Simulation summary

ZnInGaTeSe₃ [P1] by r2SCAN+rVV10 and r2SCAN (remark: signs depend on the cell's orientation) → piezoelectric coefficient e21 0.03 C/m2, piezoelectric coefficient e22 0.03 C/m2, piezoelectric coefficient e23 0.02 C/m2, piezoelectric coefficient e24 -0.08 C/m2, piezoelectric coefficient e25 -0.13 C/m2, piezoelectric coefficient e26 0.02 C/m2
CuGe₂P₃ [Cc] by r2SCAN (remark: signs depend on the cell's orientation) → piezoelectric coefficient e11 0.09 C/m2, piezoelectric coefficient e12 -0.16 C/m2, piezoelectric coefficient e13 -0.03 C/m2, piezoelectric coefficient e15 0.13 C/m2, piezoelectric coefficient e24 0.13 C/m2, piezoelectric coefficient e26 -0.14 C/m2
Sr2Al2SiO7 [P21] by r2SCAN (remark: signs depend on the cell's orientation) → piezoelectric coefficient e14 -0.04 C/m2, piezoelectric coefficient e16 0.00 C/m2, piezoelectric coefficient e21 0.04 C/m2, piezoelectric coefficient e22 0.05 C/m2, piezoelectric coefficient e23 0.03 C/m2, piezoelectric coefficient e25 0.20 C/m2
MgNiAl₄O₈ [R3m] by r2SCAN+U and HSE06 (remark: signs depend on the cell's orientation) → piezoelectric coefficient e15 -0.21 C/m2, piezoelectric coefficient e22 0.26 C/m2, piezoelectric coefficient e31 -0.12 C/m2, piezoelectric coefficient e33 0.39 C/m2
Ge₅Si₁₁ [P1] by r2SCAN (remark: signs depend on the cell's orientation) → piezoelectric coefficient e21 0.00 C/m2, piezoelectric coefficient e22 0.00 C/m2, piezoelectric coefficient e23 0.00 C/m2, piezoelectric coefficient e24 0.00 C/m2, piezoelectric coefficient e25 0.00 C/m2, piezoelectric coefficient e26 0.00 C/m2
Na(CH4ON2)Cl·H2O [C2] by r2SCAN+rVV10 and r2SCAN (remark: signs depend on the cell's orientation) → piezoelectric coefficient e14 0.01 C/m2, piezoelectric coefficient e16 -0.01 C/m2, piezoelectric coefficient e21 -0.08 C/m2, piezoelectric coefficient e22 -0.05 C/m2, piezoelectric coefficient e23 0.00 C/m2, piezoelectric coefficient e25 0.07 C/m2
Zr₃Ni₄Bi₂Sb₂ [I4̄2m] by r2SCAN (remark: signs depend on the cell's orientation) → piezoelectric coefficient e14 -0.09 C/m2, piezoelectric coefficient e36 -0.05 C/m2
Ba₃SrMg₄F₁₆ [Cm] by r2SCAN (remark: signs depend on the cell's orientation) → piezoelectric coefficient e31 0.64 C/m2, piezoelectric coefficient e32 0.09 C/m2, piezoelectric coefficient e33 -0.07 C/m2, piezoelectric coefficient e35 -0.15 C/m2
Sr₂InGaO₅ [Cmc2₁] by r2SCAN (remark: signs depend on the cell's orientation) → piezoelectric coefficient e15 0.28 C/m2, piezoelectric coefficient e24 -0.23 C/m2, piezoelectric coefficient e31 0.20 C/m2, piezoelectric coefficient e32 -0.27 C/m2, piezoelectric coefficient e33 0.81 C/m2
NiAlW₂O₈ [P1] by r2SCAN+U and HSE06 (remark: signs depend on the cell's orientation) → piezoelectric coefficient e11 0.21 C/m2, piezoelectric coefficient e12 0.39 C/m2, piezoelectric coefficient e13 0.32 C/m2, piezoelectric coefficient e14 0.62 C/m2, piezoelectric coefficient e15 0.25 C/m2, piezoelectric coefficient e16 -0.06 C/m2
Sr6AlMo3O14 [C2] by r2SCAN+U and HSE06 (remark: signs depend on the cell's orientation) → piezoelectric coefficient e14 0.12 C/m2, piezoelectric coefficient e16 0.02 C/m2, piezoelectric coefficient e21 -0.10 C/m2, piezoelectric coefficient e22 -0.18 C/m2, piezoelectric coefficient e23 -0.06 C/m2, piezoelectric coefficient e25 0.05 C/m2
Na₆ZnS₄ [P6₃mc] by r2SCAN (remark: signs depend on the cell's orientation) → piezoelectric coefficient e15 0.11 C/m2, piezoelectric coefficient e31 0.17 C/m2, piezoelectric coefficient e33 -0.44 C/m2
GaSiAsSe [P3m1] by r2SCAN+rVV10 and r2SCAN (remark: signs depend on the cell's orientation) → piezoelectric coefficient e15 0.04 C/m2, piezoelectric coefficient e22 0.02 C/m2, piezoelectric coefficient e31 0.07 C/m2, piezoelectric coefficient e33 -0.01 C/m2